First-principles data

formula & space group & theory & remark & result & measured \\
\hline
YMn3(BO3)4 & R3 & r2SCAN+U & - & E$_{hull}$ 28 meV/atom; density 4.10 g/cm³ & - \\
NdTeF & P4/nmm, tetragonal & r2SCAN meta-GGA & 4f levels left out & E$_{hull}$ 46 meV/atom; density 7.17 g/cm³; energy of formation including the spin-orbit interaction -2.885 eV per atom & - \\
SrPd$_{2}$S$_{4}$ & P2$_{1}$/m, monoclinic & r2SCAN meta-GGA & - & E$_{hull}$ 38 meV/atom; cohesive energy 4.06 eV per atom; density 4.79 g/cm³ & - \\
C$_{10}$H$_{14}$Cu$_{2}$N$_{4}$O$_{8}$ & P-1, triclinic & r2SCAN+rVV10 & - & E$_{hull}$ 220 meV/atom; cohesive energy 4.68 eV per atom; density 2.18 g/cm³ & - \\
ordered Rb$_{0.5}$Li$_{0.5}$BBr$_{4}$ & R-3, rhombohedral & r2SCAN+rVV10 & - & E$_{hull}$ 10 meV/atom; cohesive energy 3.25 eV per atom; density 3.93 g/cm³ & - \\
MgNiPuO6 & C2/c & r2SCAN+U & - & E$_{hull}$ 90 meV/atom; density 6.91 g/cm³; energy of formation including the spin-orbit interaction -2.175 eV per atom & - \\
KUNb$_{6}$Cl$_{18}$ & R3, rhombohedral & r2SCAN+U & - & E$_{hull}$ 0.0 meV/atom; density 3.67 g/cm³ & - \\
ordered Hg$_{0.75}$Zn$_{0.25}$Cl$_{2}$ & R-3m, rhombohedral & r2SCAN+rVV10 & - & E$_{hull}$ 37 meV/atom; cohesive energy 2.15 eV per atom; density 5.39 g/cm³; energy of formation including the spin-orbit interaction -0.944 eV per atom & - \\
LiAuGa$_{2}$Se$_{4}$ & I-4, tetragonal & r2SCAN meta-GGA & - & E$_{hull}$ 42 meV/atom; cohesive energy 3.32 eV per atom; density 5.74 g/cm³; energy of formation including the spin-orbit interaction -0.717 eV per atom & - \\
SrCa$_{2}$PbCl$_{8}$ & P2/m, monoclinic & r2SCAN+rVV10 & - & E$_{hull}$ 48 meV/atom; cohesive energy 4.12 eV per atom; density 3.09 g/cm³; energy of formation including the spin-orbit interaction -2.429 eV per atom & - \\
ThEu$_2$H$_8$ & #71 & r2SCAN meta-GGA & - & E$_{hull}$ 0.0 meV/atom; cohesive energy 3.29 eV per atom; density 7.25 g/cm³; energy of formation including the spin-orbit interaction -0.653 eV per atom & - \\
Tl4TeS & C2/c & r2SCAN+rVV10 & - & E$_{hull}$ 32 meV/atom; cohesive energy 2.85 eV per atom; density 8.70 g/cm³; energy of formation including the spin-orbit interaction -0.281 eV per atom & - \\
Rb2RuBrCl5 & I4mm & r2SCAN+rVV10 & - & E$_{hull}$ 3 meV/atom; cohesive energy 3.33 eV per atom; density 3.61 g/cm³ & - \\
CuScTe2 & P-421m & r2SCAN+rVV10 & - & E$_{hull}$ 57 meV/atom; cohesive energy 4.21 eV per atom; density 6.11 g/cm³; energy of formation including the spin-orbit interaction -0.859 eV per atom & - \\
K$_{4}$HgNp$_{3}$O$_{12}$ & Im-3m, cubic & r2SCAN+U & - & E$_{hull}$ 10 meV/atom; density 6.71 g/cm³ & - \\
RbFeCl3·2H2O & Pcca & r2SCAN+U & - & E$_{hull}$ 0.0 meV/atom; density 2.70 g/cm³ & - \\
C8H8K2O8Zn & C2/c & r2SCAN+rVV10 & - & E$_{hull}$ 89 meV/atom; cohesive energy 4.90 eV per atom; density 2.11 g/cm³ & - \\
Bi$_{2}$FeAlO$_{6}$ & R3, rhombohedral & r2SCAN+U & - & E$_{hull}$ 45 meV/atom; density 8.34 g/cm³; energy of formation including the spin-orbit interaction -1.832 eV per atom & - \\
Na2W2O7 & Cmce & r2SCAN meta-GGA & - & E$_{hull}$ 0.0 meV/atom; cohesive energy 5.79 eV per atom; density 5.53 g/cm³; energy of formation including the spin-orbit interaction -2.328 eV per atom & formation enthalpy = -574.8 kcal/mol (298 K) \\
MgIn2SnBr6 & R3 & r2SCAN+rVV10 & - & E$_{hull}$ 70 meV/atom; cohesive energy 2.94 eV per atom; density 4.39 g/cm³; energy of formation including the spin-orbit interaction -0.986 eV per atom & - \\
Sr4Ca4Co7FeO24 & Cm & r2SCAN+U & - & E$_{hull}$ 98 meV/atom; density 5.13 g/cm³ & - \\
C$_{26}$H$_{28}$CoF$_{2}$N$_{4}$O$_{10}$ & P-1, triclinic & r2SCAN+rVV10 & - & E$_{hull}$ 189 meV/atom; cohesive energy 4.95 eV per atom; density 1.68 g/cm³ & - \\
2H-WS$_{2}$ & P6$_{3}$/mmc, hexagonal & r2SCAN+rVV10 & - & E$_{hull}$ 6 meV/atom; cohesive energy 5.76 eV per atom; density 7.48 g/cm³; energy of formation including the spin-orbit interaction -0.886 eV per atom & cohesive energy = 5.78 eV per atom, density = 7.6 g/cm³ (hexagonal, 298 K), formation enthalpy = -62 kcal/mol (298 K) \\
Rb2CeScS4 & P2/m & r2SCAN+rVV10 & - & E$_{hull}$ 34 meV/atom; cohesive energy 4.86 eV per atom; density 3.75 g/cm³ & - \\